DFT results

| Crystal | Symmetry | System | Functional | Result |
|---|---|---|---|---|
| monoclinic La3GaSi | P21/m | - | r2SCAN | states at the Fermi level per eV per atom of its element (La 5d) 0.66; states at the Fermi level per eV per atom of its element (La 4f) 0.061; states at the Fermi level per eV per atom of its element (Ga 4s) 0.012; states at the Fermi level per eV per atom of its element (Ga 4p) 0.21; states at the Fermi level per eV per atom of its element (Si 3p) 0.090 |
| zinc-blende MgSe | F-43m | conduction-band electrons | HSE06 with spin–orbit coupling | Seebeck coefficient at 900 K (doping 1e+18 per cm³) -437 μV/K; Seebeck coefficient at 900 K (doping 1e+19 per cm³) -245 μV/K; Seebeck coefficient at 900 K (doping 1e+20 per cm³) -95 μV/K |
| orthorhombic CaSc2S4 | Pnma | Zr_Sc center, Wyck. 4c, x/a = 0.09, y/b = 0.25, z/c = 0.9 | r²SCAN with HSE06 band edges | zero phonon line (hole capture at charge 0) 1.99 eV; relaxation energy (hole capture at charge 0) 0.17 eV; emission peak if radiative (hole capture at charge 0) 1.82 eV; emission width at 300 K (hole capture at charge 0) 0.22 eV |
| tetragonal La2IrO5 | I-4 | S_O center (next to 1 Ir), 1/20 substitution | HSE06 | density of states within about 0.4 eV of the Fermi level 0.003 states/eV per atom; net spin moment of the cell 0.000 μB; largest spin moment on one atom 1.407 μB |
| D019 ZrNi3 | - | - | r2SCAN | magnetic moment 0.00 μB/atom |
| hexagonal In2Ni2Te | P-6m2 | - | PBEsol+DMFT | largest lasting moment of a d shell in the paramagnet 0.153 μB; largest instantaneous moment of a d shell 0.986 μB; mass enhancement of the quasiparticles 1.482 |
| monoclinic C5H6LiN3O3 | P21/c | - | r²SCAN+rVV10 | elastic constant (C11) 94.1 GPa; elastic constant (C12) 9.1 GPa; elastic constant (C13) 22.5 GPa; elastic constant (C22) 31.1 GPa; elastic constant (C23) 12.5 GPa; elastic constant (C33) 36.7 GPa |
| orthorhombic CsAu2F3 | Immm | - | LDA | density of states within about 0.2 eV of the Fermi level 0.305 states/eV per atom |